DFT results

rhombohedral Ca2LaCu2Al7 (R-3m, rhombohedral) was studied in r2SCAN, where its ε″ (interband, 0.5 eV) equals 83, its ε″ (interband, 0.75 eV) equals 43, its ε″ (interband, 1 eV) equals 39, its ε″ (interband, 1.25 eV) equals 37, its ε″ (interband, 1.5 eV) equals 30 and its ε″ (interband, 2 eV) equals 23.
orthorhombic ScZrAl2 (Pmmm, orthorhombic) was studied in r2SCAN, where its ε″ (interband, 0.5 eV) equals 53, its ε″ (interband, 0.75 eV) equals 46, its ε″ (interband, 1 eV) equals 26, its ε″ (interband, 1.25 eV) equals 22, its ε″ (interband, 1.5 eV) equals 20 and its ε″ (interband, 2 eV) equals 19.
Within r2SCAN, hexagonal Ti3CuAl3Ge2 (P-62m, hexagonal) is found to have an ε″ (interband, 0.5 eV) of 77, an ε″ (interband, 0.75 eV) of 49, an ε″ (interband, 1 eV) of 32, an ε″ (interband, 1.25 eV) of 27, an ε″ (interband, 1.5 eV) of 25 and an ε″ (interband, 2 eV) of 19.
Within r2SCAN, tetragonal Ti3MnRu2 (P4/mmm, tetragonal) is found to have an ε″ (interband, 0.5 eV) of 63, an ε″ (interband, 0.75 eV) of 42, an ε″ (interband, 1 eV) of 38, an ε″ (interband, 1.25 eV) of 31, an ε″ (interband, 1.5 eV) of 32 and an ε″ (interband, 2 eV) of 30.
Within r2SCAN, tetragonal TiVIr2 (P4/mmm, tetragonal) is found to have an ε″ (interband, 3 eV) of 28 and an ε″ (interband, 5 eV) of 13.
orthorhombic MgNiGe3 (Cmmm, orthorhombic) was studied in r2SCAN, where its ε″ (interband, 0.5 eV) equals 48, its ε″ (interband, 0.75 eV) equals 44, its ε″ (interband, 1 eV) equals 30, its ε″ (interband, 1.25 eV) equals 24, its ε″ (interband, 1.5 eV) equals 23 and its ε″ (interband, 2 eV) equals 21.
hexagonal ordered SrZnGe0.5Si0.5 (P-6m2, hexagonal) was studied in r2SCAN, where its ε″ (interband, 3 eV) equals 8.1 and its ε″ (interband, 5 eV) equals 6.3.
monoclinic Pd2Ag3Au2 (C2/m, monoclinic) was studied in r2SCAN, where its ε″ (interband, 0.5 eV) equals 64, its ε″ (interband, 0.75 eV) equals 26, its ε″ (interband, 1 eV) equals 15, its ε″ (interband, 1.25 eV) equals 17, its ε″ (interband, 1.5 eV) equals 17 and its ε″ (interband, 2 eV) equals 13.
tetragonal Sc2CoPtC (P4/mmm, tetragonal) was studied in r2SCAN, where its ε″ (interband, 3 eV) equals 10 and its ε″ (interband, 5 eV) equals 8.7.
Y4Bi2PSe (P2/m) was studied in r2SCAN+rVV10, where its ε″ (interband, 3 eV) equals 13 and its ε″ (interband, 5 eV) equals 8.8.
TiOsP (P-62m) was studied in r2SCAN, where its ε″ (interband, 3 eV) equals 18 and its ε″ (interband, 5 eV) equals 9.1.
Lu3SnC (Pm-3m) was studied in r2SCAN, where its ε″ (interband, 3 eV) equals 11 and its ε″ (interband, 5 eV) equals 5.2.
La4CoRu (P21/c) was studied in r2SCAN, where its ε″ (interband, 0.5 eV) equals 31, its ε″ (interband, 0.75 eV) equals 32, its ε″ (interband, 1 eV) equals 35, its ε″ (interband, 1.25 eV) equals 42, its ε″ (interband, 1.5 eV) equals 33 and its ε″ (interband, 2 eV) equals 22.
orthorhombic Ti2O (Cmcm, orthorhombic) was studied in r2SCAN, where its ε″ (interband, 3 eV) equals 15 and its ε″ (interband, 5 eV) equals 6.5.
Within r2SCAN, tetragonal YGa6 (P4/nbm, tetragonal) is found to have an ε″ (interband, 0.5 eV) of 34, an ε″ (interband, 0.75 eV) of 41, an ε″ (interband, 1 eV) of 41, an ε″ (interband, 1.25 eV) of 45, an ε″ (interband, 1.5 eV) of 46 and an ε″ (interband, 2 eV) of 36.
Ta2C (P-31m) was studied in r2SCAN, where its ε″ (interband, 0.5 eV) equals 54, its ε″ (interband, 0.75 eV) equals 35, its ε″ (interband, 1 eV) equals 26, its ε″ (interband, 1.25 eV) equals 23, its ε″ (interband, 1.5 eV) equals 22 and its ε″ (interband, 2 eV) equals 19.
Within r2SCAN, trigonal Cu2Zn7 (P-31m, trigonal) is found to have an ε″ (interband, 3 eV) of 7.1 and an ε″ (interband, 5 eV) of 4.5.
LaMg11Cu (C2/m) was studied in r2SCAN, where its ε″ (interband, 3 eV) equals 8.6 and its ε″ (interband, 5 eV) equals 1.7.
Within r2SCAN, orthorhombic LaRhGa (Pnma, orthorhombic) is found to have an ε″ (interband, 3 eV) of 15 and an ε″ (interband, 5 eV) of 9.0.
tetragonal Hf3Re2Zn (P4/mmm, tetragonal) was studied in r2SCAN, where its ε″ (interband, 0.5 eV) equals 74, its ε″ (interband, 0.75 eV) equals 28, its ε″ (interband, 1 eV) equals 12, its ε″ (interband, 1.25 eV) equals 10, its ε″ (interband, 1.5 eV) equals 11 and its ε″ (interband, 2 eV) equals 9.7.
Within r2SCAN, orthorhombic SrCaPdSi3 (Fmmm, orthorhombic) is found to have an ε″ (interband, 3 eV) of 10 and an ε″ (interband, 5 eV) of 5.6.
tetragonal ZnInGa5 (P4/mmm, tetragonal) was studied in r2SCAN, where its ε″ (interband, 3 eV) equals 6.9 and its ε″ (interband, 5 eV) equals 1.4.
hexagonal TmMn6Ge6 (P6/mmm, hexagonal) was studied in r2SCAN, where its ε″ (interband, 3 eV) equals 17 and its ε″ (interband, 5 eV) equals 13.
Within r2SCAN, Ca6Pd5Cu (Immm) is found to have an ε″ (interband, 3 eV) of 4.9 and an ε″ (interband, 5 eV) of 3.5.